crystal	symmetry	system	functional	remark	result
cesium strontium vanadium oxide Cs2SrV4O12	P4/mmm	n-type carriers	HSE06 with spin–orbit coupling	-	maximum S²σ/τ at 300 K 5.0 ×10¹⁰ W/(m K² s); maximum S²σ/τ at 600 K 9.8 ×10¹⁰ W/(m K² s); maximum S²σ/τ at 900 K 11 ×10¹⁰ W/(m K² s)
cadmium zinc telluride CdZn3Te4	P-43m	mobile holes (h⁺)	r2SCAN with spin–orbit coupling	-	maximum S²σ/τ at 900 K for abs(S) ≥ 100 μV/K 33 ×10¹⁰ W/(m K² s)
Zn2SnGeP4	I-4	mobile holes (h⁺)	HSE06 with spin–orbit coupling	-	maximum S²σ/τ at 300 K 15 ×10¹⁰ W/(m K² s); maximum S²σ/τ at 600 K 43 ×10¹⁰ W/(m K² s); maximum S²σ/τ at 900 K 76 ×10¹⁰ W/(m K² s)
cesium ytterbium bromide CsYbBr3	Pm-3m	n-type carriers	r2SCAN with spin–orbit coupling	The undoped crystal's own electrons and holes change the coefficient by 10 μV/K or more up to 10¹⁹ per cm³ at 600 K and up to 10¹⁹ at 900 K, and the second set's often at heavier doping and lower temperature too. Those values hang on the gap, and on giving electrons and holes the same relaxation time. r2SCAN usually makes a gap too narrow. HSE06 gives these bands a gap of 2.36 eV	maximum S²σ/τ at 300 K 9.7 ×10¹⁰ W/(m K² s); maximum S²σ/τ at 600 K 34 ×10¹⁰ W/(m K² s); maximum S²σ/τ at 900 K 64 ×10¹⁰ W/(m K² s)
Mg2ScO2(BO3)	Pbam	mobile holes (h⁺)	HSE06 with spin–orbit coupling	-	maximum S²σ/τ at 300 K 10 ×10¹⁰ W/(m K² s); maximum S²σ/τ at 600 K 18 ×10¹⁰ W/(m K² s); maximum S²σ/τ at 900 K 24 ×10¹⁰ W/(m K² s)
copper magnesium aluminum selenide CuMg2AlSe4	I-42m	n-type carriers	r2SCAN with spin–orbit coupling	-	maximum S²σ/τ at 300 K 1.7 ×10¹⁰ W/(m K² s); maximum S²σ/τ at 600 K 4.7 ×10¹⁰ W/(m K² s); maximum S²σ/τ at 900 K 11 ×10¹⁰ W/(m K² s)
Ag2HgGeTe3S	Cm	n-type carriers	r2SCAN with spin–orbit coupling	The undoped crystal's own electrons and holes change the coefficient by 10 μV/K or more up to 10¹⁸ per cm³ at 600 K and up to 10¹⁹ at 900 K, and the second set's often at heavier doping and lower temperature too. Those values hang on the gap, and on giving electrons and holes the same relaxation time. r2SCAN usually makes a gap too narrow. HSE06 gives these bands a gap of 0.62 eV	maximum S²σ/τ at 300 K 6.2 ×10¹⁰ W/(m K² s); maximum S²σ/τ at 600 K 21 ×10¹⁰ W/(m K² s); maximum S²σ/τ at 900 K 36 ×10¹⁰ W/(m K² s)
CaLa2PtO6	P21/c	holes	r2SCAN with spin–orbit coupling	The holes are so heavy that they may hop rather than move in bands, which the calculation assumes	maximum S²σ/τ at 300 K 6.2 ×10¹⁰ W/(m K² s); maximum S²σ/τ at 600 K 7.5 ×10¹⁰ W/(m K² s); maximum S²σ/τ at 900 K 6.8 ×10¹⁰ W/(m K² s)
Sr4Bi6O19	I23	holes	HSE06 with spin–orbit coupling	The holes are so heavy that they may hop rather than move in bands, which the calculation assumes	maximum S²σ/τ at 300 K 3.2 ×10¹⁰ W/(m K² s); maximum S²σ/τ at 600 K 1.7 ×10¹⁰ W/(m K² s); maximum S²σ/τ at 900 K 1.2 ×10¹⁰ W/(m K² s)
strontium magnesium molybdenum oxide	I4/m	n-type carriers	r2SCAN with spin–orbit coupling	-	maximum S²σ/τ at 300 K 19 ×10¹⁰ W/(m K² s); maximum S²σ/τ at 600 K 46 ×10¹⁰ W/(m K² s); maximum S²σ/τ at 900 K 57 ×10¹⁰ W/(m K² s)
sodium cadmium phosphide NaCd4P3	R-3m	n-type carriers	HSE06 with spin–orbit coupling	-	maximum S²σ/τ at 300 K for abs(S) ≥ 100 μV/K 1.3 ×10¹⁰ W/(m K² s); maximum S²σ/τ at 600 K for abs(S) ≥ 100 μV/K 4.9 ×10¹⁰ W/(m K² s)
tetragonal AISe	-	n-type carriers	r2SCAN with spin–orbit coupling	The undoped crystal's own electrons and holes change the coefficient by 10 μV/K or more up to 10¹⁸ per cm³ at 600 K and up to 10¹⁸ at 900 K, and the second set's often at heavier doping and lower temperature too. Those values hang on the gap, and on giving electrons and holes the same relaxation time. r2SCAN usually makes a gap too narrow. HSE06 gives these bands a gap of 0.90 eV	maximum S²σ/τ at 300 K 0.95 ×10¹⁰ W/(m K² s); maximum S²σ/τ at 600 K 2.7 ×10¹⁰ W/(m K² s); maximum S²σ/τ at 900 K 5.0 ×10¹⁰ W/(m K² s)
SrMg5Bi4 intermetallic	P-3m1	mobile holes (h⁺)	r2SCAN with spin–orbit coupling	The undoped crystal's own electrons and holes change the coefficient by 10 μV/K or more up to 10¹⁹ per cm³ at 300 K, up to 10²⁰ at 600 K and up to 10²⁰ at 900 K, and the second set's often at heavier doping and lower temperature too. Those values, of which some even have their sign reversed, hang on the gap, and on giving electrons and holes the same relaxation time. r2SCAN usually makes a gap too narrow. HSE06 gives these bands no gap	maximum S²σ/τ at 300 K for abs(S) ≥ 100 μV/K 2.8 ×10¹⁰ W/(m K² s); maximum S²σ/τ at 600 K for abs(S) ≥ 100 μV/K 9.3 ×10¹⁰ W/(m K² s); maximum S²σ/τ at 900 K for abs(S) ≥ 100 μV/K 13 ×10¹⁰ W/(m K² s)
Na2GeS3	P21/c	mobile holes (h⁺)	r2SCAN with spin–orbit coupling	-	maximum S²σ/τ at 300 K 5.4 ×10¹⁰ W/(m K² s); maximum S²σ/τ at 600 K 11 ×10¹⁰ W/(m K² s); maximum S²σ/τ at 900 K 13 ×10¹⁰ W/(m K² s)
CuAlTeS	I212121	electrons	HSE06 with spin–orbit coupling	-	maximum S²σ/τ at 900 K for abs(S) ≥ 100 μV/K 11 ×10¹⁰ W/(m K² s)
Zn2SnSiAs4	I-4	mobile holes (h⁺)	r2SCAN with spin–orbit coupling	The undoped crystal's own electrons and holes change the coefficient by 10 μV/K or more up to 10¹⁸ per cm³ at 900 K, and the second set's often at heavier doping and lower temperature too. Those values hang on the gap, and on giving electrons and holes the same relaxation time. r2SCAN usually makes a gap too narrow. HSE06 gives these bands a gap of 1.31 eV	maximum S²σ/τ at 300 K 10 ×10¹⁰ W/(m K² s); maximum S²σ/τ at 600 K 35 ×10¹⁰ W/(m K² s); maximum S²σ/τ at 900 K 67 ×10¹⁰ W/(m K² s)